According to r2SCAN with HSE06 band edges, C on O's site in Tb3ONSe2 in C2/m (in the growth that favours it most) (remark: further charges may be stable) has an E_form at the VBM (q = +1) of 2.05 eV, an E_form at the VBM (q = 0) of 3.17 eV and an E_form at the VBM (q = -1) of 4.64 eV.

According to r2SCAN with HSE06 band edges, Cr on Y's site in Y3BiO3 in C2/m (site 4i at 0.13 0 0.9) (remark: further charges may be stable) has a ZPL (e⁻ capture at q = -1) of 0.45 eV, an E_rel (e⁻ capture at q = -1) of 0.35 eV, a mean phonon energy Eph for capture of an electron by the -1 charge state of 16 meV, a lower limit of the Huang-Rhys parameter for electron capture at q = -1 of 21.9 and a classical ΔEb for nonradiative electron capture at charge -1 of 0.01 eV.